Calculations on La2Zn7Ga (No. 115) with r2SCAN yield a colour parameter L* of 79, an a* (CIELAB colour) of 0.00, a CIE b* of 0.00 and a C*_ab of 0.00.